First-principles data

| compound | symmetry | method | ΔH_mix relative to CdCN₂ (R-3m) and ZnCN₂ (R-3m) [meV/atom] |
|---|---|---|---|
| C3 Cd1 N6 Zn2 | #12 | RPA@r2SCAN | 3.873 |